{"compound": "CaB6", "space_group": "Pm-3m", "method": "r2SCAN", "conventional cell volume (7 atoms) [Å³]": 70.94}
{"compound": "Cu1 La1 Ni1 Si2", "space_group": "I-4m2", "method": "BLYP", "conventional cell volume [Å³]": 177.5, "number of formula units Z": 2}
{"compound": "AlB2-type scandium diboride", "method": "PBEsol", "conventional cell volume (Z = 1) [Å³]": 29.49}
{"compound": "Ge1 Hg1 Sr1", "space_group": "P6_3mc", "method": "r2SCAN", "conventional cell volume (Z = 2) [Å³]": 162.4}
{"compound": "Ag2 Hg1 I2 S1", "space_group": "Cmc2_1", "method": "r²SCAN+rVV10", "conventional cell volume [Å³]": 735.6, "number of formula units Z": 4}
{"compound": "Li1 N1 Pb1", "space_group": "P6_3mc", "method": "r2SCAN", "conventional cell volume [Å³]": 102.8, "number of atoms in the cell": 6}
{"compound": "Ag1 In1 O1", "space_group": "Cmme", "method": "PBE", "conventional cell volume (12 atoms) [Å³]": 248.5, "volume per atom [Å³]": 20.71}
{"compound": "N2 Ti2 W1 Zr1", "space_group": "Amm2", "method": "r2SCAN", "conventional cell volume (Z = 2) [Å³]": 157.3}
{"compound": "Cu1 La1 Pt1 Sn2", "space_group": "I-4m2", "method": "r2SCAN", "conventional cell volume (10 atoms) [Å³]": 225.6, "volume per atom [Å³]": 22.56}
{"compound": "Cr2 Cu1 Na2 O8", "space_group": "P-1", "method": "r²SCAN+U+rVV10", "conventional cell volume [Å³]": 165.6, "number of formula units Z": 1}
{"compound": "Mo3 W1", "space_group": "Immm", "method": "PBEsol", "conventional cell volume [Å³]": 123.4, "number of formula units Z": 2, "volume per atom [Å³]": 15.42}
{"compound": "TiTaMo", "space_group": "Imma", "method": "PBEsol", "conventional cell volume (Z = 4) [Å³]": 197.5, "volume per atom [Å³]": 16.46}
{"compound": "Ge1 Sc1 Se3", "space_group": "R-3", "method": "r2SCAN", "conventional cell volume (hexagonal axes) [Å³]": 780.0, "number of formula units Z": 6}
{"compound": "PtPoO4", "space_group": "P21/c", "method": "r²SCAN+rVV10", "conventional cell volume [Å³]": 312.0, "number of formula units Z": 4, "volume per atom [Å³]": 13.00}
{"compound": "Cd5SeTe4", "space_group": "R3m", "method": "LDA", "conventional cell volume (hexagonal axes) [Å³]": 969.4, "number of atoms in the cell": 30, "volume per atom [Å³]": 32.31}
{"compound": "Hf2 O8 Ti1 Zr1", "space_group": "Cmmm", "method": "PET-OMat-S (machine-learned potential)", "conventional cell volume [Å³]": 294.6, "number of formula units Z": 2}
{"compound": "O5 Sr3 Zr1", "space_group": "Pnma", "method": "r2SCAN", "conventional cell volume (36 atoms) [Å³]": 579.6}
{"compound": "ordered Ba2SiSe1.5S2.5", "space_group": "P1", "method": "SevenNet-l3i5 (machine-learned potential)", "conventional cell volume (14 atoms) [Å³]": 410.3}
{"compound": "Bi1 Ir2 Sb1 Ti2", "space_group": "P-4m2", "method": "PBEsol", "conventional cell volume [Å³]": 117.4, "number of formula units Z": 1}
{"compound": "Mg3Zn3SnO8", "space_group": "C2/m", "method": "rigid-ion Morse (force field)", "conventional cell volume (Z = 2) [Å³]": 312.1}
{"compound": "Co1 Mn1 Si1", "space_group": "Pnma", "method": "LDA", "conventional cell volume [Å³]": 130.2, "number of atoms in the cell": 12, "volume per atom [Å³]": 10.85}
{"compound": "Cs3Ca2Cl7", "space_group": "I4/mmm", "method": "r2SCAN", "conventional cell volume (24 atoms) [Å³]": 816.7}
{"compound": "Cs1 Ge1 H6 K1 O6", "space_group": "R3", "method": "SCAN", "conventional cell volume (hexagonal axes) [Å³]": 497.5, "number of atoms in the cell": 45}
{"compound": "1T-TaS2", "space_group": "P-3m1", "method": "LDA", "conventional cell volume [Å³]": 53.57, "number of atoms in the cell": 3}
{"compound": "Be4 Bi1 P4 Sb3 Sn4", "space_group": "P1", "method": "HSE06", "conventional cell volume (16 atoms) [Å³]": 378.6}
{"compound": "Cr1 O6 Ru1 Sr2", "space_group": "P4/mcc", "method": "r²SCAN+U", "conventional cell volume [Å³]": 235.6, "number of formula units Z": 2}
{"compound": "Hg1 La1 Si1", "space_group": "I4_1md", "method": "HSE06", "conventional cell volume (12 atoms) [Å³]": 296.8}
{"compound": "F1 N1 Nb1", "space_group": "Pmn2_1", "method": "LDA", "conventional cell volume (6 atoms) [Å³]": 71.96}
{"compound": "Eu1 Hg1 S4 Sn1", "space_group": "Ama2", "method": "r²SCAN+rVV10", "conventional cell volume (28 atoms) [Å³]": 698.9}
{"compound": "LaPtPb2Si", "space_group": "I4mm", "method": "PBEsol", "conventional cell volume [Å³]": 241.1, "number of atoms in the cell": 10, "volume per atom [Å³]": 24.11}
{"compound": "Ga1 In1 N2", "space_group": "P3m1", "method": "PBE", "conventional cell volume [Å³]": 55.62, "number of formula units Z": 1}
{"compound": "CdHg4S2Se3", "space_group": "Imm2", "method": "LDA", "conventional cell volume [Å³]": 532.5, "number of formula units Z": 2}